| compound | symmetry | functional | mean longitudinal polar phonon [meV] |
|---|---|---|---|
| MgCa₂AsP | Cmc2₁ | r²SCAN | 34 |
| AgLaTe₂ | P2₁/c | r2SCAN+rVV10 and r2SCAN | 18 |
| TeO₂ (tellurium dioxide) | C2/c | r2SCAN+rVV10 and r2SCAN | 68 |
| Sr3InRhO6 | R-3c | r²SCAN | 51 |
| LaSrAsS | R3m | r2SCAN+rVV10 and r2SCAN | 30 |
| Ba2MgMoO6 | Fm-3m | r²SCAN | 69 |
| NdCsTe₂ | R3̄m | r2SCAN+rVV10 and r2SCAN | 18 |
| W₃Se₂S₄ | P3m1 | r2SCAN+rVV10 and r2SCAN | 33 |
| BaCaSn | Pnma | r²SCAN | 15 |
| PtZnBi₂O₆ | P2₁/c | r²SCAN | 46 |
| Ba2SrAl2As4 | C2/m | r2SCAN+rVV10 and r2SCAN | 22 |
| ZrHfON₂ | I4mm | r²SCAN | 92 |
| In₃YS₆ | P2₁/m | r²SCAN | 33 |
| NH₃ (anhydrous ammonia) | P2₁3 | r2SCAN+rVV10 and r2SCAN | 75 |
| Ca3AlAs3 | Pnma | r²SCAN | 29 |
| ZnCo2Se4 | Fd-3m | r²SCAN | 20 |